Calculations on monoclinic InGa₂N₃ [Cm] with SCAN yield a conventional cell volume (Z = 4) of 304.9 Å³.

Calculations on LaGa2 [P6/mmm] with PBEsol (remark: doubtful) yield a cell volume V (3 atoms) of 69.83 Å³.

Calculations on cubic Na₂CdPb [F4̄3m] with r2SCAN yield a unit cell volume (16 atoms) of 400.3 Å³.

Calculations on trigonal MgZnTe₂ [P3m1] with PBEsol yield a unit cell volume of 122.6 Å³ and a number of formula units Z of 1.

With rVV10, we obtain for monoclinic TaS₅ [P2₁/m] a volume of the unit cell (12 atoms) of 264.1 Å³.

Calculations on tetragonal Zn₄SnSiO₈ [I4̄] with SevenNet-0 (machine-learned potential) yield a unit cell volume of 362.2 Å³ and a number of formula units Z of 2.

With r2SCAN+rVV10, we obtain for cubic AcPdSb [F4̄3m] a unit cell volume of 341.3 Å³ and a number of atoms in the cell of 12.

Calculations on cubic Fe₄Co₈In₃Ga [Pm3̄m] with PBEsol yield a unit-cell volume (16 atoms) of 196.8 Å³.

With r2SCAN, we obtain for Zr8CoPd8CuPb8 [P-42m] a volume of the unit cell (26 atoms) of 544.7 Å³ and a volume per atom of 20.95 Å³.

Calculations on orthorhombic CsCu₂Cl₃ [Cmcm] with SevenNet-l3i5 (machine-learned potential) yield a conventional cell volume of 654.8 Å³, a number of formula units Z of 4 and a volume per atom of 27.29 Å³.

With r2SCAN, we obtain for monoclinic V₂Al₃ [C2/m] a volume of the unit cell (Z = 2) of 143.4 Å³ and a volume per atom of 14.34 Å³.

With r2SCAN, we obtain for A15 Mo3Al [Pm-3n] a conventional cell volume (Z = 2) of 121.0 Å³.